Computed values

Formula & Space group & Case & Method & Remark & Result \\
\hline
PbO2 & I4/m & -4.5% uniaxial strain along [110] & CHGNet 0.3.0 (machine-learned potential) & - & frequency of the lowest Γ-point optical mode (negative values denote imaginary frequencies) 52.36 cm^-1 \\
monoclinic thionyl difluoride & P2_1/c & - & r2SCAN+rVV10 & - & convex hull distance ΔE_hull 0.0 meV/atom; atomisation energy per atom 3.58 eV per atom; ρ 2.40 g/cm^3 \\
Cd4OF6 & P42/nmc & - & Boltzmann equation in r2SCAN & - & off-diagonal fraction κ_OD/κ_L at 300 K (BTE, r2SCAN) 17.59 %; max-to-min anisotropy ratio of the phonon thermal conductivity at 300 K from r²SCAN BTE calculations 1.03; minimum over directions of the lattice thermal conductivity κ_l at 300 K from r2SCAN Boltzmann transport 3.13 W/(m K); average phonon broadening relative to mode frequency at 300 K from the BTE with the r2SCAN functional 5.59 %; avg. lattice thermal conductivity (LTC) at 300 K with the r2SCAN meta-GGA 3.2 W/(m K) \\
tetragonal NaLi3(NH2)4 & I-4 & - & r²SCAN & signs depend on the cell's orientation & ionic Pockels coefficient r41 0.71 pm/V; ionic Pockels coefficient r51 0.55 pm/V; ionic Pockels coefficient r13 0.34 pm/V; ionic Pockels coefficient r63 0.02 pm/V \\
hexagonal LaRh6Bi4 & P-6m2 & - & r²SCAN & metallic, and in good metals electrons carry most of the heat & bulk/shear modulus ratio 4.92; longitudinal elastic wave velocity (v_l) 3.83 km s⁻¹; S-wave velocity V_S 1.53 km s⁻¹; mean sound speed 1.73 km s⁻¹; T_Debye 190 K; κ_min 0.52 W/(m K) \\
monoclinic CaIn2F8 & C2/m & tin at the indium position & r2SCAN with HSE06 band edges & - & no-phonon line energy for hole trapping by the defect in charge state -1 5.18 eV; Franck–Condon relaxation energy on hole trapping by the -1 charge state 2.00 eV; mean phonon energy of the q → q + 1 hole-capture transition with q = -1 42 meV; lower bound to the Huang-Rhys S factor for hole capture at a centre in charge state -1 47.3; classical activation barrier to radiationless hole capture at a centre of charge -1 1.26 eV; emission peak energy for radiative hole capture in charge state -1 3.18 eV \\
copper(II) molybdate-III & - & - & PBEsol+U & - & frequency of the strongest IR mode 751 cm^-1; intensity of the strongest IR band 1597 km/mol; total integrated IR intensity 6737 km/mol; wavenumber of the highest-lying longitudinal polar phonon 924 cm^-1 \\
NbC(100)/B6P(10-11) stack & - & - & r2SCAN+rVV10 with HSE06 band edges & this method failed a lab check: a barrier's change between two metals on one substrate & E_c − E_F at the interface 1.57 eV; E_F − E_v at the interface 1.64 eV \\
cubic BaNbO3 & P23 & - & r²SCAN & - & ρ 6.05 g/cm^3; formation energy with respect to competing phases 191 meV/atom; atomisation energy per atom 6.32 eV per atom; electronic density of states at the Fermi level N(E_F) 0.20 per eV per atom \\
NaLiTiTeO6 & R3 & - & mBJ & - & median energy of optical transitions 8.730 eV \\
1L-SnS2 on a TaN(100) electrode & - & - & r2SCAN+rVV10 & the sheet didn't stay whole & vertical distance between the monolayer and the surface 2.35 Å; WF of the contact 3.13 eV \\
monoclinic caesium hydrogen sulfate & - & - & r²SCAN & - & electron effective mass along a direction 4° from [001] 0.47 mₑ; effective electron mass in the b direction 0.52 mₑ; electron eff. mass (4° off the (100) normal) 0.53 mₑ \\
Ba2In & Pnma & - & r²SCAN & - & ρ 4.83 g/cm^3 \\
AgCuAl & P-3m1 & - & r2SCAN+SOC & - & atomic volume 14.4 Å³/atom \\
rhombohedral Sr2Pd2Ag15 & R-3m & - & r²SCAN & - & r2SCAN resistivity of a square wire of width 8 nm at 300 K 22.0 μΩ·cm \\
KInC2O6 & R-3 & - & LDA & - & formation energy per atom -1.83 eV per atom \\
ZnTe(110) with a BiAlO3(11-20) overlayer & - & - & r2SCAN+rVV10 & - & shortest interfacial contact distance 1.95 Å \\
tetragonal LaCuAl3 & I4mm & - & r²SCAN & - & % change in a per 1% change in cell volume 0.34; percentage change in lattice constant c for a volume change of 1% 0.32 \\
cubic Ti6InGa & Pm-3 & - & r²SCAN & - & average net Bader charge per Ti atom 0.58 e; average net Bader charge per In atom -1.75 e; average net Bader charge per Ga atom -1.75 e \\
trigonal LaScPd2Zn2 & P-3m1 & - & r²SCAN & - & shear modulus 19.0 GPa; tensile modulus 53.1 GPa; ν 0.40; ρ 7.37 g/cm^3; K 82.2 GPa; elastic anisotropy (universal index) 0.60 \\
Nb6Cr & C2/m & -1% uniaxial strain along [100] & PBEsol & - & frequency of the lowest Γ-point optical mode (negative values denote imaginary frequencies) 98.23 cm^-1 \\
monoclinic La2NiGaO6 & C2/m & neutral vacancy on the oxygen sublattice (site 1 of 2), 40-atom cell, from the pure elements & HSE06 & doubtful: it includes the strain energy of another functional's geometry & E_form 2.16 eV \\
LuRh3C & Pm-3m & - & r2SCAN with spin–orbit coupling & The undoped crystal's own electrons and holes change the coefficient by 10 μV/K or more up to 10²⁰ per cm³ at 300 K, up to 10²¹ at 600 K and up to 10²¹ at 900 K, and the second set's often at heavier doping and lower temperature too. Those values, of which some even have their sign reversed, hang on the overlap, and on giving electrons and holes the same relaxation time. r2SCAN can close a real gap. HSE06 gives these bands no gap & electrical conductivity per relaxation time σ/τ of the undoped material at 300 K 42 ×10¹⁸ per Ω m s; electrical conductivity per relaxation time σ/τ of the undoped material at 600 K 47 ×10¹⁸ per Ω m s; electrical conductivity per relaxation time σ/τ of the undoped material at 900 K 56 ×10¹⁸ per Ω m s \\
monoclinic BaPdScSe3 & P2_1/m & - & r2SCAN+rVV10 & - & electric field gradient (EFG) V_zz at barium nuclei -5.40 ×10²¹ V/m²; η of the EFG at Ba 0.33; magnitude of C_Q(Ba) 30.8 MHz; highest nuclear quadrupole resonance frequency of barium 15.7 MHz; electric field gradient (EFG) V_zz at scandium nuclei -1.02 ×10²¹ V/m²; η of the EFG at Sc 0.88 \\